First-principles data

- monoclinic HfO2 (P21/c), C on O's site next to a vacancy of O: HSE06 net spin moment (charge +4) 0 μB, net spin moment (charge 0) 0 μB, net spin moment (charge -1) 1 μB, net spin moment (charge -2) 0 μB
- tetragonal Hf2Ru5InB2 (P4/mbm): r2SCAN reflectance (450 nm) 48 %, reflectance (550 nm) 46 %, reflectance (633 nm) 45 %, reflectance (650 nm) 44 %
- monoclinic Ag2Cr3TaS8 (P2/m): r2SCAN electron mass (along b) 0.41 m_e, electron mass (at 21° from [101]) 2.3 m_e, electron mass (at 22° from a) 5.9 m_e
- ScRhCoIn (F-43m), (110) surface, 11.0 Å film: SevenNet-0 (machine-learned potential) surface energy 1.4 J/m2
- tetragonal FePd2Ag (P4/mmm), double counting: fixed, bands: r2scan, kelvin: 600: r2SCAN+DMFT at 600 K with a fixed double counting magnetic ions' share of the states at the poorer edge of the gap by DMFT, taken as 0 if there is no gap or a wide band sets it 0.00 %, mean lasting moment of the Fe atoms by DMFT 2.99 μB
- rhombohedral BiSc(BO3)2 (R-3), electrons in the conduction band: HSE06+SOC highest power factor over relaxation time (300 K) 15 ×10¹⁰ W/(m K² s), highest power factor over relaxation time (600 K) 27 ×10¹⁰ W/(m K² s), highest power factor over relaxation time (900 K) 28 ×10¹⁰ W/(m K² s)
- triclinic Nb2Se9 (P-1), O substituting for Se, site 2i at 0.46 0.3 0.64, in the growth that favours it most: r2SCAN+rVV10 with HSE06 band edges formation energy with Fermi level in mid gap 2.09 eV
- monoclinic calcium tetrafluoroborate (C2/c): r2SCAN energy above hull 34 meV/atom, cohesive energy 5.38 eV/atom, density 2.10 g/cm³
- tetragonal BaAtF (P4/nmm): r2SCAN+rVV10 energy above hull 0.0 meV/atom, density 6.72 g/cm³, formation energy with spin-orbit coupling -3.016 eV/atom
- monoclinic Sr2Ru2Ge2C (C2/m): r2SCAN bulk modulus 65 GPa
- orthorhombic Ta3W3B4 (Amm2): r2SCAN states at Fermi level with spin-orbit coupling 0.32 per eV per atom, cohesive energy with spin-orbit coupling 7.63 eV/atom
- InAs–Zn0.25Cd0.5Mg0.25Se heterointerface (substrate: InAs(110)): HSE06+SOC hole barrier from the first layer into the second 0.975 eV, calculated first layer's gap 0.300 eV, calculated second layer's gap 1.82 eV
- triclinic La2YScO6 (P1): r2SCAN formation energy -3.8 eV/atom
- tetragonal Dy2Pd2Pb (P4/mbm): r2SCAN bulk modulus 92 GPa
- Ni2ZnIn2 (Immm): r2SCAN width of hyperbolic range 0.00 eV, mean interband ε2 from 800 to 2500 nm 17
- monoclinic Fe5O7 (Cm): r2SCAN+U, by a search for non-collinear orders net moment with spins free to turn 4.00 μB per formula unit
- tetragonal Sc5Zr4Zn (P4/mmm): r2SCAN reflectance (450 nm) 51 %, reflectance (550 nm) 51 %, reflectance (633 nm) 53 %, reflectance (650 nm) 53 %
- orthorhombic Tl2Cu2SiSe4 (Ibam): HSE06 calculated band gap 1.4 eV
- In0.1875Al0.8125P/GaAs0.5P0.5 on AlP(001): HSE06+SOC electron barrier from the first layer into the second 0.530 eV, hole barrier from the first layer into the second -0.777 eV, calculated first layer's gap 2.120 eV, calculated second layer's gap 1.873 eV
- KHg2InSe4 (I222): r2SCAN+rVV10 electrons per atom (filled shells, In 5p) 1.6, electrons per atom (filled shells, Se 4p) 4.8, band centre from the valence band top (filled shells, Se 4p) -1.55 eV
- tetragonal Ti2Ni (I4/mmm): HSE06 density of states within about 0.4 eV of the Fermi level 0.555 states/eV per atom
- InGaBr2 (P21/m): r2SCAN+rVV10 electron mass within layers 0.24 m_e, electron density of states mass 0.42 m_e, effective density of conduction states at 300 K 6.9e+18 per cm³, distance to the next conduction band 1.20 eV, hole mass 0.33 m_e, hole mass within layers 0.30 m_e
- rhombohedral KDyS2 (R-3m), Mg substituting for Dy: r2SCAN+rVV10 with HSE06 band edges emission width at 300 K (electron capture at charge 0) 0.50 eV
- Pd3Zn (I4/mmm): r2SCAN elastic constant (C11) 191 GPa, elastic constant (C12) 159 GPa, elastic constant (C13) 156 GPa, elastic constant (C33) 205 GPa, elastic constant (C44) 74.0 GPa, elastic constant (C66) 56.4 GPa